| compound | space group | system | experiment | functional | remark | result |
|---|---|---|---|---|---|---|
| Cu₂HfSn(110) surface | Fm-3m | - | - | DFT-r2SCAN | - | work function 4.6 eV |
| Sr2CaSi2 | Immm | - | - | DFT-r2SCAN | - | permittivity at 633 nm (ε1) 14; permittivity at 633 nm (ε2) 19 |
| LaGaO₃ | P2₁/m | - | LaGaO3 (perovskite, Pnma): density = 7.208 g/cm³ (from unit-cell volume) | DFT-r2SCAN | - | density 6.26 g/cm³; cohesive energy 5.97 eV/atom |
| LiRu₂B₂ | P4/mbm | - | - | DFT (LDA) | - | density of states within about 0.2 eV of the Fermi level 0.439 states/eV per atom |
| LaPu₂F₁₁ | Ibam | - | - | r2SCAN+U | - | sizes of spin moments (with spin-orbit coupling, Pu) 3.37 μB |
| Cm₃Ta₂N₆ | I4/mmm | - | - | DFT-r2SCAN | - | theoretical band gap with spin-orbit coupling 0.00 eV |
| Po | Pm-3m | (210) surface, ending in Po over Po | - | r2SCAN+rVV10 | - | outer atoms move out from slab middle (Po) -0.15 Å |
| NiGa₂S₄ | C2/m | biaxially strained by -4.5% in the (001) plane | - | HSE06+D3(BJ) | - | largest spin moment on one atom 1.426 μB |
| CrTi4N5 | C2/m | - | - | DFT-r2SCAN | - | magnetic moment 0.0 μB per atom |
| CaNi₁₂ | I4/mmm | - | - | DFT-r2SCAN | - | electrons per atom (filled shells, Ni 3d) 8.8; band centre from the Fermi level (filled shells, Ni 3d) -2.29 eV |
| Ni21InB20 | Pm-3m | - | - | DFT-r2SCAN | - | highest phonon frequency 846 cm-1; mean phonon frequency 382 cm-1; Debye temperature of the mean phonon frequency 733 K; widest phonon gap 130 cm-1; zero point energy 71.1 meV/atom; isochoric specific heat at 298 K 0.495 J/(g K) |
| WRu | Pmma | on the lattice of WPt | - | DFT-PBEsol | without LO-TO splitting | highest zone-center phonon 173 cm⁻¹ |
| SrNiO₃ | Pnma | - | - | MACE-MPA-0 (machine-learned potential) | doubtful | volume 12 Å³ per atom |
| CoCu₁₄Ga | Amm2 | - | - | DFT-r2SCAN | - | electrons per atom (filled shells, Ga 4p) 2.9; band centre from the Fermi level (filled shells, Ga 4p) -4.26 eV |
| AgCuAl2Se4 | I-4 | at 4 GPa | - | DFT-r2SCAN | - | lattice constant a 5.673 Å; lattice constant c 10.87 Å; density 5.139 g/cm³; mean distance to the nearest neighbour 2.394 Å; mean distance from the Al site to its 4 nearest neighbours 2.368 Å |
| NiCoMnF6 | P42nm | - | - | r2SCAN+U and HSE06 | - | strongest infrared line 408 cm-1; strongest infrared line's intensity 980 km/mol; total infrared intensity 2064 km/mol; highest polar longitudinal frequency 530 cm-1 |
| ZnGa₂SiAs₄ | I-42m | biaxially strained by +1% in the (100) plane | - | DFT-PBEsol | - | energy relative to the unstrained cell 1.572 meV/atom; mean in-plane stress, positive in tension 1.133 GPa |
| Ti₄CN₂O | P2/m | - | - | PBEsol+DMFT | - | largest lasting moment of a d shell in the paramagnet 0.096 μB; largest instantaneous moment of a d shell 1.463 μB; mass enhancement of the quasiparticles 1.178 |
| Li4ScOsO6 | C2 | - | - | DFT-r2SCAN | - | elastic constant (C46) -23.5 GPa |
| gamma-BiB₃O₆ | - | O self-interstitial (Oᵢ) | - | r2SCAN with HSE06 band edges | further charges may be stable | unpaired electrons (charge +1) 1; unpaired electrons (charge 0) 0.00; unpaired electrons (charge -2) 0.00 |
| LaY₇O₁₂ | I2₁2₁2₁ | mobile electrons | - | r2SCAN+SOC | - | Seebeck coefficient at 900 K (doping 1e+18 per cm³) -571 μV/K; Seebeck coefficient at 900 K (doping 1e+19 per cm³) -374 μV/K; Seebeck coefficient at 900 K (doping 1e+20 per cm³) -186 μV/K; Seebeck coefficient at 900 K (doping 1e+21 per cm³) -35 μV/K |
| Y₂ScIrGa₃Ge₂ | Amm2 | - | - | DFT-r2SCAN | metallic, and in good metals electrons carry most of the heat | bulk over shear modulus 1.53; longitudinal sound speed 5.06 km/s; transverse sound speed 2.99 km/s; mean sound speed 3.31 km/s; Debye temperature 370 K; minimum lattice thermal conductivity 0.87 W/(m K) |
| KNbO₃/Ba₀.₅Ca₀.₅TiO₃ on KNbO₃(001) | - | - | - | a dielectric-dependent hybrid+SOC | this method failed a lab check: barrier for electrons | electron barrier from the first layer into the second 0.515 eV |
| Zn₄P₆N₁₂S | I-43m | T/K = 300 | - | DFT-r2SCAN | - | median speed (heat carriers) 4.1 km/s |